Task: estimate the r²SCAN+rVV10 result for the 99Ru Mössbauer spectrum of BaRuInP [P4/nmm].
Answer: isomer shift against Ru metal (Ru) -0.39 mm/s, quadrupole coupling (Ru) 0.30 mm/s, field gradient Vzz (Ru) 3.85 ×10²¹ V/m² and field gradient's asymmetry (Ru) 0.00

Task: estimate the TASK result for Ag2GeSTe2 [Cmc2_1, orthorhombic].
Answer: hole mass (harmonic mean over directions) 0.774 m_e and median energy of the optical transitions 3.837 eV

Task: estimate the HSE06 result for K3Bi2(AsO4)3 [C2/c, monoclinic].
Answer: calculated band gap 5.0 eV

Q: What does HSE06 give for Pt3Se8 [R-3] (remark: without LO-TO splitting)?
A: The highest zone-center phonon is 229 cm⁻¹.

Task: estimate the r2SCAN result for Pt3In [P6_3/mmc, hexagonal].
Answer: states at Fermi level with spin-orbit coupling 0.71 per eV per atom

Task: estimate the PBEsol result for Cd4MgZnSe5Te [Cm].
Answer: lowest optical phonon at the zone centre (negative if imaginary) 33.10 cm⁻¹

Q: What does HSE06 + SOC give for holes in tetragonal BaO2 [I4/mmm]?
A: The Seebeck coefficient at 600 K (doping 1e+18 per cm³) is 840 μV/K, the Seebeck coefficient at 600 K (doping 1e+19 per cm³) is 642 μV/K, the Seebeck coefficient at 600 K (doping 1e+20 per cm³) is 445 μV/K and the Seebeck coefficient at 600 K (doping 1e+21 per cm³) is 257 μV/K.

Q: What does r2SCAN give for SnF4 [I4_1/a, tetragonal]?
A: The energy above hull is 21 meV/atom, the cohesive energy is 3.96 eV/atom, the density is 5.50 g/cm³ and the formation energy with spin-orbit coupling is -2.596 eV/atom.
Measurements on SnF4 (I4/mmm) find a cohesive energy of 3.69 eV per atom (heats of formation) and a formation enthalpy of -1188 kJ/mol (298.15 K). Measurements on SnF4 (tetragonal, I4/mmm) find a density of 4.78 g/cm³ (298 K).

Task: estimate the LDA result for In2Au3Sb5 [R3m, rhombohedral].
Answer: density of states within about 0.2 eV of the Fermi level 0.607 states/eV per atom

Q: What does r²SCAN+rVV10 give for C18H22Cl4N6O4Pt [P-1, triclinic]?
A: The mean Bader charge (Pt) is 1.22 e, the mean Bader charge (C) is 0.21 e, the mean Bader charge (O) is -0.49 e, the mean Bader charge (N) is -0.73 e, the mean Bader charge (H) is 0.14 e and the mean Bader charge (Cl) is -0.45 e.

Q: What does HSE06 give for BaCo3Pb2 [P6/mmm, hexagonal] (remark: doubtful: the cell isn't fully relaxed)?
A: The volume is 24 Å³ per atom.

Task: estimate the r²SCAN+rVV10 result for C12H8CoCuN8O4 [C2/c, monoclinic].
Answer: elastic constant (C11) 63.4 GPa, elastic constant (C12) 46.2 GPa, elastic constant (C13) 16.3 GPa, elastic constant (C22) 53.2 GPa, elastic constant (C23) 6.4 GPa and elastic constant (C33) 16.4 GPa

Q: What does r2SCAN give for the AlGaSb2(001)–Ti3Ga interface?
A: The interface energy is 0.58 J/m².

Q: What does HSE06 + SOC give for electrons in Ba3Ta2O8 [R-3m]?
A: The Seebeck coefficient at 600 K (doping 1e+18 per cm³) is -477 μV/K, the Seebeck coefficient at 600 K (doping 1e+19 per cm³) is -282 μV/K and the Seebeck coefficient at 600 K (doping 1e+20 per cm³) is -113 μV/K.

Task: estimate the r²SCAN+rVV10 result for TlCdI3 [Pnma].
Answer: elastic constant (C44) 11.9 GPa, elastic constant (C55) 9.2 GPa and elastic constant (C66) 15.4 GPa

Q: What does r2SCAN give for Hf2SnO6 [P2_1/c, monoclinic]?
A: The magnetic moment is 0.0 μB per atom.